## Sc3Au2Sn3 in P-62m
GAM results
volume of the conventional unit cell (8 atoms): 175.4 Å³

## GaAl₄PAs₄ in Imm2
DFT (r2SCAN) results
unit cell volume: 447.1 Å³
number of atoms in the cell: 20

## Sc6SiSe3S2 in C2/m
DFT (r2SCAN) results
unit cell volume: 469.5 Å³
number of atoms in the cell: 24
volume per atom: 19.56 Å³

## Ti₅VN₃ in Cmmm
DFT (r2SCAN) results
unit-cell volume (Z = 4): 431.3 Å³

## tetradymite-type Sb₂Te₂Se
MS2 results
cell volume V (hexagonal axes, 15 atoms): 457.7 Å³

## WC-type VN in P-6m2
SevenNet-l3i5 (machine-learned potential) results
unit cell volume: 17.26 Å³
number of formula units Z: 1

## V(SO4)2Cl in C2/m
r2SCAN+rVV10 results
unit cell volume: 325.7 Å³
number of formula units Z: 2

## Nb₂W₂S₆TeSe in Pm
PBE+D3(BJ) results
cell volume V: 229.9 Å³
number of formula units Z: 1

## ScBeSi in P-6m2
DFT (r2SCAN) results
cell volume: 45.30 Å³
number of atoms in the cell: 3

## Ti2CSb in P63/mmc
hybrid DFT (HSE06) results
unit-cell volume (Z = 2): 117.1 Å³

## K₄In₄Po₃Te in Cm
DFT-PBEsol results
volume of the unit cell (Z = 2): 904.8 Å³

## Sc₂Te in I4/mmm
BEEF-vdW results
unit cell volume: 275.0 Å³
number of formula units Z: 4
volume per atom: 22.92 Å³